Simulation summary

Crystal  Symmetry  Theory  Result
HfZrFe  C2/m  r²SCAN  Hf 5d PDOS per atom integrated over occupied states 3.1; EF-referenced center of mass of the occupied Hf 5d partial DOS -1.78 eV; Zr 4d PDOS per atom integrated over occupied states 3.1; EF-referenced center of mass of the occupied Zr 4d partial DOS -1.81 eV; Fe 3d PDOS per atom integrated over occupied states 6.9; EF-referenced center of mass of the occupied Fe 3d partial DOS -1.89 eV
orthorhombic Zr8Co3Au  C222, orthorhombic  r²SCAN  Zr 4d PDOS per atom integrated over occupied states 3.1; EF-referenced center of mass of the occupied Zr 4d partial DOS -1.57 eV; Co 3d PDOS per atom integrated over occupied states 7.9; EF-referenced center of mass of the occupied Co 3d partial DOS -1.98 eV; Au 5d PDOS per atom integrated over occupied states 9.4; EF-referenced center of mass of the occupied Au 5d partial DOS -5.95 eV
Mn3Ni7Ge2  I4/mmm  r²SCAN  Mn 3d PDOS per atom integrated over occupied states 5.7; EF-referenced center of mass of the occupied Mn 3d partial DOS -3.05 eV; Ni 3d PDOS per atom integrated over occupied states 8.9; EF-referenced center of mass of the occupied Ni 3d partial DOS -2.39 eV; Ge 4s PDOS per atom integrated over occupied states 1.5; EF-referenced center of mass of the occupied Ge 4s partial DOS -10.10 eV
trigonal RbMo(SO4)2  P-3, trigonal  r²SCAN+U  Rb 4p PDOS per atom integrated over occupied states 6.0; occupied Rb 4p band centre relative to the VBM -9.11 eV; Mo 4d PDOS per atom integrated over occupied states 4.0; occupied Mo 4d band centre relative to the VBM -2.70 eV; S 3p PDOS per atom integrated over occupied states 1.2; occupied S 3p band centre relative to the VBM -7.32 eV
orthorhombic KHg2(SO3)Cl3  Cmc21, orthorhombic  r²SCAN+rVV10  Cl 3p PDOS per atom integrated over occupied states 5.6; occupied Cl 3p band centre relative to the VBM -1.90 eV; O 2p PDOS per atom integrated over occupied states 4.9; occupied O 2p band centre relative to the VBM -2.85 eV
Pd3Ag2Se2  C2/m  r²SCAN  Pd 4d PDOS per atom integrated over occupied states 9.3; EF-referenced center of mass of the occupied Pd 4d partial DOS -2.71 eV; Ag 4d PDOS per atom integrated over occupied states 9.9; EF-referenced center of mass of the occupied Ag 4d partial DOS -4.17 eV; Se 4p PDOS per atom integrated over occupied states 4.4; EF-referenced center of mass of the occupied Se 4p partial DOS -4.33 eV
cubic Fr2KTlCl6  Fm-3m, cubic  r²SCAN+rVV10  K 3p PDOS per atom integrated over occupied states 6.0; occupied K 3p band centre relative to the VBM -10.90 eV; Tl 6s PDOS per atom integrated over occupied states 1.0; occupied Tl 6s band centre relative to the VBM -5.54 eV; Tl 6p PDOS per atom integrated over occupied states 1.4; Cl 3p PDOS per atom integrated over occupied states 5.6
cubic Sr2HfTcO6  Fm-3m, cubic  r²SCAN  Hf 5d PDOS per atom integrated over occupied states 1.9; occupied Hf 5d band centre relative to the VBM -4.98 eV; Tc 4d PDOS per atom integrated over occupied states 4.8; occupied Tc 4d band centre relative to the VBM -3.88 eV; O 2p PDOS per atom integrated over occupied states 5.1; occupied O 2p band centre relative to the VBM -4.05 eV
orthorhombic Hf6FeCo5  Immm, orthorhombic  r²SCAN  Hf 5d PDOS per atom integrated over occupied states 3.2; EF-referenced center of mass of the occupied Hf 5d partial DOS -2.54 eV; Fe 3d PDOS per atom integrated over occupied states 6.9; EF-referenced center of mass of the occupied Fe 3d partial DOS -1.66 eV; Co 3d PDOS per atom integrated over occupied states 7.8; EF-referenced center of mass of the occupied Co 3d partial DOS -2.42 eV
cubic Zr4Os2C  Fd-3m, cubic  r²SCAN  Zr 4d PDOS per atom integrated over occupied states 2.9; EF-referenced center of mass of the occupied Zr 4d partial DOS -2.37 eV; Os 5d PDOS per atom integrated over occupied states 7.0; EF-referenced center of mass of the occupied Os 5d partial DOS -2.45 eV; C 2p PDOS per atom integrated over occupied states 3.3; EF-referenced center of mass of the occupied C 2p partial DOS -2.75 eV
trigonal Rb3AgMo2O8  P-3m1, trigonal  r²SCAN  O 2p PDOS per atom integrated over occupied states 4.8; occupied O 2p band centre relative to the VBM -2.56 eV
HgSn2Br6  C2/m  r²SCAN+rVV10  Hg 5d PDOS per atom integrated over occupied states 10; occupied Hg 5d band centre relative to the VBM -6.06 eV; Sn 5s PDOS per atom integrated over occupied states 1.9; occupied Sn 5s band centre relative to the VBM -4.85 eV; Sn 5p PDOS per atom integrated over occupied states 1.5; Br 4p PDOS per atom integrated over occupied states 5.4
monoclinic C8H16O5Sn  C2/c, monoclinic  r²SCAN+rVV10  Sn 5s PDOS per atom integrated over occupied states 1.0; occupied Sn 5s band centre relative to the VBM -5.83 eV; Sn 5p PDOS per atom integrated over occupied states 1.3; occupied Sn 5p band centre relative to the VBM -4.34 eV; H 1s PDOS per atom integrated over occupied states 0.7; occupied H 1s band centre relative to the VBM -4.73 eV
cubic Rb4NaHg3F12  Im-3m, cubic  r²SCAN  Rb 4p PDOS per atom integrated over occupied states 6.0; EF-referenced center of mass of the occupied Rb 4p partial DOS -8.76 eV; Hg 5d PDOS per atom integrated over occupied states 9.8; EF-referenced center of mass of the occupied Hg 5d partial DOS -4.64 eV; F 2p PDOS per atom integrated over occupied states 5.7; EF-referenced center of mass of the occupied F 2p partial DOS -2.67 eV
trigonal Ba14Rh3Ag6  P3m1, trigonal  r²SCAN  Ba 5p PDOS per atom integrated over occupied states 6.0; EF-referenced center of mass of the occupied Ba 5p partial DOS -14.36 eV; Rh 4d PDOS per atom integrated over occupied states 9.1; EF-referenced center of mass of the occupied Rh 4d partial DOS -2.07 eV; Ag 4d PDOS per atom integrated over occupied states 9.9; EF-referenced center of mass of the occupied Ag 4d partial DOS -5.02 eV
tetragonal Sr2Ni3CuGe4  P-4m2, tetragonal  r²SCAN  Ni 3d PDOS per atom integrated over occupied states 8.9; EF-referenced center of mass of the occupied Ni 3d partial DOS -1.88 eV; Cu 3d PDOS per atom integrated over occupied states 9.7; EF-referenced center of mass of the occupied Cu 3d partial DOS -3.41 eV; Ge 4s PDOS per atom integrated over occupied states 1.6; EF-referenced center of mass of the occupied Ge 4s partial DOS -8.70 eV
trigonal CuSnAs  P3m1, trigonal  r²SCAN  Cu 3d PDOS per atom integrated over occupied states 9.7; EF-referenced center of mass of the occupied Cu 3d partial DOS -3.55 eV; Sn 5s PDOS per atom integrated over occupied states 1.8; EF-referenced center of mass of the occupied Sn 5s partial DOS -6.38 eV; Sn 5p PDOS per atom integrated over occupied states 2.1; EF-referenced center of mass of the occupied Sn 5p partial DOS -3.45 eV
rhombohedral La2PdAl6Si4  R-3m, rhombohedral  r²SCAN  La 5d PDOS per atom integrated over occupied states 2.2; EF-referenced center of mass of the occupied La 5d partial DOS -2.74 eV; La 4f PDOS per atom integrated over occupied states 0.2; EF-referenced center of mass of the occupied La 4f partial DOS -1.94 eV; Pd 4d PDOS per atom integrated over occupied states 9.3; EF-referenced center of mass of the occupied Pd 4d partial DOS -4.62 eV
Cs2SiOSe2  C2/m  r²SCAN+rVV10  Se 4p PDOS per atom integrated over occupied states 4.9; occupied Se 4p band centre relative to the VBM -1.03 eV
triclinic C2H9AsN4O4S  P-1, triclinic  r²SCAN+rVV10  C 2p PDOS per atom integrated over occupied states 1.8; occupied C 2p band centre relative to the VBM -6.40 eV; H 1s PDOS per atom integrated over occupied states 0.4; occupied H 1s band centre relative to the VBM -7.94 eV; As 4s PDOS per atom integrated over occupied states 0.6; occupied As 4s band centre relative to the VBM -9.83 eV
orthorhombic Sr3Pd4P4  Pmmm, orthorhombic  r²SCAN  Pd 4d PDOS per atom integrated over occupied states 9.3; EF-referenced center of mass of the occupied Pd 4d partial DOS -3.24 eV; P 3p PDOS per atom integrated over occupied states 4.0; EF-referenced center of mass of the occupied P 3p partial DOS -3.48 eV
rhombohedral MgGa2TiO6  R3, rhombohedral  r²SCAN  Ga 4s PDOS per atom integrated over occupied states 0.5; occupied Ga 4s band centre relative to the VBM -5.51 eV; Ga 4p PDOS per atom integrated over occupied states 0.7; occupied Ga 4p band centre relative to the VBM -3.47 eV; Ti 3d PDOS per atom integrated over occupied states 1.9; occupied Ti 3d band centre relative to the VBM -2.88 eV
hexagonal La15FeGe9  P63mc, hexagonal  r²SCAN  La 5d PDOS per atom integrated over occupied states 2.0; EF-referenced center of mass of the occupied La 5d partial DOS -1.81 eV; La 4f PDOS per atom integrated over occupied states 0.2; EF-referenced center of mass of the occupied La 4f partial DOS -1.40 eV; Fe 3d PDOS per atom integrated over occupied states 7.0; EF-referenced center of mass of the occupied Fe 3d partial DOS -2.12 eV
tetragonal CsLi2I3  P-4m2, tetragonal  r²SCAN+rVV10  Cs 5p PDOS per atom integrated over occupied states 6.0; occupied Cs 5p band centre relative to the VBM -7.29 eV; I 5p PDOS per atom integrated over occupied states 5.7; occupied I 5p band centre relative to the VBM -0.97 eV
tetragonal YScAs2  P4/mmm, tetragonal  r²SCAN  Y 4d PDOS per atom integrated over occupied states 2.0; Sc 3d PDOS per atom integrated over occupied states 1.7; EF-referenced center of mass of the occupied Sc 3d partial DOS -2.26 eV; As 4s PDOS per atom integrated over occupied states 1.6; EF-referenced center of mass of the occupied As 4s partial DOS -10.50 eV; As 4p PDOS per atom integrated over occupied states 4.0
trigonal Pa2AsON  P3m1, trigonal  r²SCAN  Pa 6d PDOS per atom integrated over occupied states 2.1; EF-referenced center of mass of the occupied Pa 6d partial DOS -4.48 eV; Pa 5f PDOS per atom integrated over occupied states 1.7; EF-referenced center of mass of the occupied Pa 5f partial DOS -2.11 eV; As 4s PDOS per atom integrated over occupied states 1.4; EF-referenced center of mass of the occupied As 4s partial DOS -10.93 eV
rhombohedral Zr2CTe  R3m, rhombohedral  r²SCAN  Zr 4d PDOS per atom integrated over occupied states 3.0; C 2p PDOS per atom integrated over occupied states 3.3; EF-referenced center of mass of the occupied C 2p partial DOS -3.47 eV; Te 5s PDOS per atom integrated over occupied states 1.7; EF-referenced center of mass of the occupied Te 5s partial DOS -12.58 eV; Te 5p PDOS per atom integrated over occupied states 4.4
V5W4Zn  P4/mmm  r²SCAN  V 3d PDOS per atom integrated over occupied states 4.0; EF-referenced center of mass of the occupied V 3d partial DOS -1.62 eV; W 5d PDOS per atom integrated over occupied states 5.1; EF-referenced center of mass of the occupied W 5d partial DOS -2.22 eV; Zn 3d PDOS per atom integrated over occupied states 9.9; EF-referenced center of mass of the occupied Zn 3d partial DOS -7.14 eV
monoclinic Zr2Au3Al2  C2/m, monoclinic  r²SCAN  Zr 4d PDOS per atom integrated over occupied states 3.1; EF-referenced center of mass of the occupied Zr 4d partial DOS -2.04 eV; Au 5d PDOS per atom integrated over occupied states 9.6; EF-referenced center of mass of the occupied Au 5d partial DOS -5.58 eV; Al 3p PDOS per atom integrated over occupied states 2.6; EF-referenced center of mass of the occupied Al 3p partial DOS -3.55 eV
monoclinic Ag5PTe6  C2/m, monoclinic  r²SCAN+rVV10  Ag 4d PDOS per atom integrated over occupied states 9.8; EF-referenced center of mass of the occupied Ag 4d partial DOS -4.59 eV; P 3p PDOS per atom integrated over occupied states 3.2; EF-referenced center of mass of the occupied P 3p partial DOS -4.21 eV; Te 5s PDOS per atom integrated over occupied states 1.9; EF-referenced center of mass of the occupied Te 5s partial DOS -11.39 eV
ZrNiAuAl  P63mc  r²SCAN  Al 3p PDOS per atom integrated over occupied states 2.6; EF-referenced center of mass of the occupied Al 3p partial DOS -3.34 eV
trigonal LiTlTcBr6  P-31c, trigonal  r²SCAN+rVV10  Tl 6s PDOS per atom integrated over occupied states 1.9; occupied Tl 6s band centre relative to the VBM -3.59 eV; Tl 6p PDOS per atom integrated over occupied states 0.8; Tc 4d PDOS per atom integrated over occupied states 5.3; occupied Tc 4d band centre relative to the VBM -3.05 eV; Br 4p PDOS per atom integrated over occupied states 5.4